With PET-OMat-S+D3(BJ) (machine-learned potential), we obtain for WHfS$_4$ (No. 4) a volume of the conventional unit cell of 208.9 Å³ and a number of formula units Z of 2.
Calculations on Sr$_6$YMnB$_6$O$_{18}$ (No. 2) with r2SCAN+U yield a volume of the conventional unit cell (32 atoms) of 394.6 Å³.
With PET-OMat-S (machine-learned potential), we obtain for beta-indium(I) chloride a volume of the conventional unit cell of 249.3 Å³ and a number of formula units Z of 4.
With MACE-MPA-0 (machine-learned potential), we obtain for Os$_4$MnV$_5$ (No. 123) a volume of the conventional unit cell of 133.5 Å³ and a number of formula units Z of 1.
With optPBE-vdW, we obtain for BeCu2SiSe4 (Amm2) a volume of the conventional unit cell of 331.1 Å³ and a number of atoms in the cell of 16.
Calculations on NiCoFe$_{10}$ (No. 2) with HSE06 yield a volume of the conventional unit cell (12 atoms) of 145.1 Å³.
Calculations on CrVW$_3$N$_5$ (No. 160) with r2SCAN (remark: not the ground state) yield a volume of the conventional unit cell (hexagonal axes, Z = 3) of 290.3 Å³.
Calculations on Ga$_2$B$_5$As$_2$Sb$_5$ (No. 160) with PBEsol yield a volume of the conventional unit cell (hexagonal axes, 42 atoms) of 803.6 Å³.
Calculations on InHf$_2$N (No. 194) with AM05 yield a volume of the conventional unit cell of 130.5 Å³ and a number of atoms in the cell of 8.
With r2SCAN0+SOC, we obtain for Ga$_2$O$_6$BrCl (No. 160) a volume of the conventional unit cell (hexagonal axes) of 502.5 Å³ and a number of atoms in the cell of 30.
With PET-OMat-S (machine-learned potential), we obtain for FeMoTi$_2$ (No. 123) a volume of the conventional unit cell of 57.76 Å³, a number of formula units Z of 1 and a volume per atom of 14.44 Å³.
Calculations on Ga$_4$Co$_5$Ti (No. 123) with r2SCAN yield a volume of the conventional unit cell (10 atoms) of 120.0 Å³.